a learned potential, harmonic, on a structure that the potential relaxed and DFT didn't gives CdGa2O4 spinel a lowest zone-center optical phonon frequency (MLIP, imaginary shown as negative) of 138 1/cm, a highest Γ-point phonon frequency without LO-TO splitting (machine-learning potential) of 745 1/cm, a lowest cell-doubling zone-boundary phonon frequency (MLIP, imaginary modes shown as negative) of 71 1/cm, a most negative phonon frequency (MLIP, 0 if no imaginary modes) of 0 1/cm, a maximum phonon frequency (machine-learning potential) of 745 1/cm and an average phonon frequency from a machine-learning interatomic potential of 362 1/cm.
a learned potential, harmonic, on a structure that the potential relaxed and DFT didn't gives La3SiTe2 (space group I4/mmm, tetragonal) a lowest zone-center optical phonon frequency (MLIP, imaginary shown as negative) of 42 1/cm, a highest Γ-point phonon frequency without LO-TO splitting (machine-learning potential) of 279 1/cm, a lowest cell-doubling zone-boundary phonon frequency (MLIP, imaginary modes shown as negative) of 26 1/cm, a most negative phonon frequency (MLIP, 0 if no imaginary modes) of 0 1/cm, a maximum phonon frequency (machine-learning potential) of 279 1/cm and an average phonon frequency from a machine-learning interatomic potential of 125 1/cm.
PET-MAD, harmonic, on a structure that the potential relaxed and DFT didn't predicts that ScAl2N3 (space group Amm2, orthorhombic) has a lowest zone-center optical phonon frequency (MLIP, imaginary shown as negative) of 33 1/cm, a highest Γ-point phonon frequency without LO-TO splitting (machine-learning potential) of 884 1/cm, a lowest cell-doubling zone-boundary phonon frequency (MLIP, imaginary modes shown as negative) of -57 1/cm, a most negative phonon frequency (MLIP, 0 if no imaginary modes) of -57 1/cm and a maximum phonon frequency (machine-learning potential) of 892 1/cm.
a learned potential, harmonic, on a structure that the potential relaxed and DFT didn't predicts that Na5Be2BF12 (space group I4_1/acd, tetragonal) (element: Na) has a lowest zone-center optical phonon frequency (MLIP, imaginary shown as negative) of 58 1/cm, a highest Γ-point phonon frequency without LO-TO splitting (machine-learning potential) of 1148 1/cm, a lowest cell-doubling zone-boundary phonon frequency (MLIP, imaginary modes shown as negative) of 52 1/cm, a most negative phonon frequency (MLIP, 0 if no imaginary modes) of 0 1/cm, a maximum phonon frequency (machine-learning potential) of 1159 1/cm and an average phonon frequency from a machine-learning interatomic potential of 360 1/cm.